{"compound": "Sm2Co(SO4)2(TeO3)2", "space_group": "P-1", "method": "r²SCAN+U", "local magnetic moment on Co excluding 4f moments [Bohr magnetons]": 2.62}